DFT results

crystal & symmetry & functional & energy above hull [meV/atom] & cohesive energy [eV/atom] & states at Fermi level [per eV per atom] & unenhanced Sommerfeld coefficient [mJ/(mol K²)] & density [g/cm³] & formation energy with spin-orbit coupling [eV/atom] \\
\hline
MgZr₂Pt₂ & #127 & r²SCAN & 22 & 5.87 & 0.59 & 7.00 & 10.21 & -0.969 \\